Computed values

The copper interstitial in α-quartz SiO2 was studied in PBE0, where its transition level above valence band (+2/+1) equals 1.76 eV.
LiNbO3-type ZnTiO3 (R3c) (-1.5% biaxial strain in the (0001) plane) was studied in r2SCAN, where its lowest optical phonon at the zone centre (negative if imaginary) equals 134.0 cm⁻¹, its mean electronic relative permittivity equals 5.500, its long-wavelength refractive index (mean over directions) equals 2.345 and its birefringence (extraordinary less ordinary index) equals -0.111.
Within r2SCAN+rVV10 with HSE06 band edges, a vacant gallium site in Ga2GeTe (I-42d) (remark: further charges may be stable) is found to have a zero phonon line (hole capture at charge -2) of 0.61 eV, a relaxation energy (hole capture at charge -2) of 0.13 eV, a mean phonon energy (hole capture at charge -2) of 15 meV, a lower bound on the Huang Rhys factor (hole capture at charge -2) of 8.6, a classical barrier to nonradiative capture (hole capture at charge -2) of 0.44 eV and an emission peak if radiative (hole capture at charge -2) of 0.48 eV.
BeMo2CN2 (R3m) was studied in r2SCAN, where its volume equals 9.3 Å³/atom.
Within r2SCAN, scandium boride (ScB3) (Pmma) is found to have a net magnetic moment of 0.00 μB/atom.
GaSi2Sb (P63mc) was studied in r2SCAN+rVV10, where its density equals 4.30 g/cm³ and its cohesive energy equals 3.83 eV/atom.
Within r2SCAN, bcc In is found to have an interband ε2 (3 eV) of 3.1 and an interband ε2 (5 eV) of 0.66.
Within r2SCAN, the (100) facet of titanium vanadium carbide (Ti2V2C3) (C2/m) (terminated by half a plane of C, with Ti beneath) is found to have a tensile surface stress averaged over directions of 0.0 N/m.
Cu2O(SeO4) (C2/m) was studied in r2SCAN+U, where its field gradient Vzz (Se) equals 2.89 ×10²¹ V/m² and its field gradient's asymmetry (Se) equals 1.
Within r2SCAN, SnSiO4 (I-4) (at 5 GPa) is found to have a lowest optical phonon at the zone centre (negative if imaginary) of 134.0 cm⁻¹.
CuFeO(PO4) (Pnma) was studied in r2SCAN+U, where its mean on site force constant (Cu) equals 199 N/m, its mean on site force constant (Fe) equals 250 N/m, its mean on site force constant (P) equals 977 N/m and its mean on site force constant (O) equals 317 N/m.
cubic antiperovskite Sr3BiN(110)/post-perovskite CaPtO3(110) was studied in r2SCAN+rVV10 with HSE06 band edges, where its conduction offset (film less substrate) equals -1.43 eV.
Within PBEsol, lithium scandium selenide (LiScSe2) (R-3m) is found to have a static dielectric constant of 21.2.
Within r2SCAN, K2UB2O7 (C2/c) is found to have an energy above hull of 0.0 meV/atom, a cohesive energy of 6.09 eV/atom, a density of 4.21 g/cm³ and a formation energy with spin-orbit coupling of -2.817 eV/atom.
Within MACE-MPA-0 (machine-learned potential), CaSnAs2O8 (C2/m) is found to have a bulk modulus of 59 GPa.
LaY2Sn intermetallic (P4/mmm) was studied in r2SCAN, where its colour CIELAB (L*) equals 78, its colour CIELAB (a*) equals -2, its colour CIELAB (b*) equals 9 and its colour CIELAB (C*) equals 9.
Within r2SCAN, SrMgAg2Au4 intermetallic (R-3m) is found to have a mean Bader charge (Sr) of 1.45 e, a mean Bader charge (Mg) of 1.64 e, a mean Bader charge (Ag) of 0.06 e and a mean Bader charge (Au) of -0.80 e.
magnesium tungsten chloride (MgWCl6) (R-3) was studied in MACE-MPA-0 (machine-learned potential), where its lowest optical phonon at the zone centre (negative if imaginary) equals 89.47 cm⁻¹.
C12H12CoO6 (P21/c) was studied in r2SCAN+rVV10 shifted to the HSE06 gap, where its onset of direct absorption at 1 per μm equals 2.92 eV, its computed onset above band gap equals 0.04 eV, its onset of direct absorption at 10 per μm equals 3.04 eV, its direct absorption at 589 nm equals 0.00 per μm and its efficiency of an ideal solar cell 0.5 μm thick by direct absorption equals 4.3 %.
Within r2SCAN, radium magnesium ruthenium oxide (Ra2MgRuO6) (Fm-3m) is found to have a field gradient Vzz (Ru) of -6.02 ×10²¹ V/m², a field gradient's asymmetry (Ru) of 0.00, a quadrupole coupling size (Ru) of 67.0 MHz, a highest NQR line (Ru) of 20.1 MHz, a field gradient Vzz (O) of 6.02 ×10²¹ V/m² and a field gradient's asymmetry (O) of 0.38.
Within r2SCAN+rVV10, Ca2SbS (R-3m) is found to have a quadrupole coupling size (Sb) of 390 MHz, a highest NQR line (Sb) of 117 MHz, a field gradient Vzz (S) of -0.15 ×10²¹ V/m², a field gradient's asymmetry (S) of 0.00, a quadrupole coupling size (S) of 0.255 MHz and a highest NQR line (S) of 0.128 MHz.
Within r2SCAN shifted to the HSE06 gap, bismuth magnesium indium oxide (BiMg2InO6) (R3) is found to have a refractive index at long wavelengths of 2.08, an electronic permittivity of 4.31, a refractive index at 589 nm of 2.19, a birefringence at long wavelengths of 0.051, a birefringence at 589 nm of 0.054 and an onset of direct absorption at 1 per μm of 2.74 eV.
Within PBE, ilmenite NiTiO3 (R-3) is found to have a lattice constant a of 5.059 Å and a lattice constant c of 13.842 Å. When it is measured, a = 5.031, c = 13.788 Å (ilmenite, 298 K).
Within HSE06, the cadmium–zinc complex (Cd(In)–Zn(In)) in cubic InP (F-43m) (remark: the host may rearrange around Cd_In–Zn_In(0); Cd_In–Zn_In(-1) may not be converged) is found to have a transition level above valence band (0/-1) of 0.19 eV and a transition level below conduction band (0/-1) of 1.16 eV.
Pt2AgAu intermetallic (R-3m) was studied in r2SCAN, where its bulk modulus equals 195 GPa.
ScCu3Ga2 intermetallic (P63/mmc) was studied in r2SCAN, where its electrons per atom (filled shells, Sc 3d) equals 2.0, its band centre from the Fermi level (filled shells, Sc 3d) equals -2.11 eV, its electrons per atom (filled shells, Cu 3d) equals 9.7, its band centre from the Fermi level (filled shells, Cu 3d) equals -3.60 eV, its electrons per atom (filled shells, Ga 4s) equals 1.3 and its band centre from the Fermi level (filled shells, Ga 4s) equals -6.82 eV.
Within r2SCAN+rVV10, neodymium antimonide (Nd5Sb3) (P63/mcm) is found to have a field gradient Vzz (Sb) of 6.53 ×10²¹ V/m², a field gradient's asymmetry (Sb) of 0.58, a quadrupole coupling size (Sb) of 85.7 MHz and a highest NQR line (Sb) of 24.3 MHz.
Within r2SCAN, TaWMn4 (P-3m1) is found to have a field gradient Vzz (Ta) of -9.87 ×10²¹ V/m², a field gradient's asymmetry (Ta) of 0.98, a quadrupole coupling size (Ta) of 757 MHz, a highest NQR line (Ta) of 145 MHz, a field gradient Vzz (W) of 9.70 ×10²¹ V/m² and a field gradient's asymmetry (W) of 0.66.
tantalum vanadium molybdenum selenide (Ta3VMoSe10) (R3m) was studied in HSE06, where its computed band gap equals 0.00 eV.
Within r2SCAN with HSE06's shift, amorphous zinc tin oxide (Zn0.72Sn0.28O1.28) (remark: a learned potential made the glass) is found to have a refractive index at 633 nm of 2.066.
Within r2SCAN+U, rubidium calcium vanadium fluoride (Rb2CaV3F12) (R-3m) is found to have a magnetisation of 0.28 T and a spin polarisation at Fermi level of 100 %.
Aluminum on the tin site in kesterite Cu2BeSnSe4 was studied in HSE06, where its transition level above valence band (0/-1) equals 0.06 eV and its transition level below conduction band (0/-1) equals 1.14 eV.